monoclinic AgAsSe3F6 (C2/m)
functional: r2SCAN + spin-orbit coupling
relaxation-time-normalized electrical conductivity of the undoped crystal at 900 K: 5.3e-05 ×10¹⁸ per Ω m s

monoclinic HfTi2Ni4As4 (Pm)
functional: r2SCAN + spin-orbit coupling
remark: The undoped crystal's own electrons and holes change the coefficient by 10 μV/K or more up to 10²⁰ per cm³ at 300 K, up to 10²¹ at 600 K and up to 10²¹ at 900 K, and the second set's often at heavier doping and lower temperature too. Those values, of which some even have their sign reversed, hang on the overlap, and on giving electrons and holes the same relaxation time. r2SCAN can close a real gap. HSE06 gives these bands no gap
σ/τ in the direction of maximum conductivity at zero doping and T = 300 K: 29 ×10¹⁸ per Ω m s
σ/τ in the direction of maximum conductivity at zero doping and T = 600 K: 37 ×10¹⁸ per Ω m s
σ/τ in the direction of maximum conductivity at zero doping and T = 900 K: 44 ×10¹⁸ per Ω m s
undoped conductivity-to-relaxation-time ratio in the second most conductive principal direction at 300 K: 16 ×10¹⁸ per Ω m s
undoped conductivity-to-relaxation-time ratio in the second most conductive principal direction at 600 K: 18 ×10¹⁸ per Ω m s
undoped conductivity-to-relaxation-time ratio in the second most conductive principal direction at 900 K: 19 ×10¹⁸ per Ω m s

Sn2Sb2Te4S (P-3m1)
functional: HSE06 + spin-orbit coupling
relaxation-time-normalized electrical conductivity of the undoped crystal at 300 K: 0.040 ×10¹⁸ per Ω m s
relaxation-time-normalized electrical conductivity of the undoped crystal at 600 K: 0.39 ×10¹⁸ per Ω m s
relaxation-time-normalized electrical conductivity of the undoped crystal at 900 K: 1.5 ×10¹⁸ per Ω m s

monoclinic AsS2 (P2_1)
functional: r2SCAN + spin-orbit coupling
σ/τ in the direction of maximum conductivity at zero doping and T = 900 K: 0.0021 ×10¹⁸ per Ω m s
undoped conductivity-to-relaxation-time ratio in the second most conductive principal direction at 900 K: 0.00049 ×10¹⁸ per Ω m s
undoped electrical conductivity over relaxation time along the third principal axis at 900 K: 0.00025 ×10¹⁸ per Ω m s

hexagonal ErAgPb (P-62m)
functional: HSE06
relaxation-time-normalized electrical conductivity of the undoped crystal at 300 K: 46 ×10¹⁸ per Ω m s
relaxation-time-normalized electrical conductivity of the undoped crystal at 600 K: 48 ×10¹⁸ per Ω m s
relaxation-time-normalized electrical conductivity of the undoped crystal at 900 K: 51 ×10¹⁸ per Ω m s

SrAuScTe3 (P21/m)
functional: r2SCAN + spin-orbit coupling
remark: The undoped crystal's own electrons and holes change the coefficient by 10 μV/K or more up to 10¹⁹ per cm³ at 600 K and up to 10¹⁹ at 900 K, and the second set's often at heavier doping and lower temperature too. Those values hang on the gap, and on giving electrons and holes the same relaxation time. r2SCAN usually makes a gap too narrow. HSE06 gives these bands a gap of 0.57 eV
undoped electrical conductivity over relaxation time along the third principal axis at 300 K: 0.0049 ×10¹⁸ per Ω m s
undoped electrical conductivity over relaxation time along the third principal axis at 600 K: 0.12 ×10¹⁸ per Ω m s
undoped electrical conductivity over relaxation time along the third principal axis at 900 K: 0.41 ×10¹⁸ per Ω m s

DyPt3B (P4mm)
functional: HSE06
relaxation-time-normalized electrical conductivity of the undoped crystal at 300 K: 430 ×10¹⁸ per Ω m s
relaxation-time-normalized electrical conductivity of the undoped crystal at 600 K: 430 ×10¹⁸ per Ω m s
relaxation-time-normalized electrical conductivity of the undoped crystal at 900 K: 430 ×10¹⁸ per Ω m s

Ba3ZnON2 (P4/mmm)
functional: HSE06 + spin-orbit coupling
relaxation-time-normalized electrical conductivity of the undoped crystal at 600 K: 6e-05 ×10¹⁸ per Ω m s
relaxation-time-normalized electrical conductivity of the undoped crystal at 900 K: 0.0065 ×10¹⁸ per Ω m s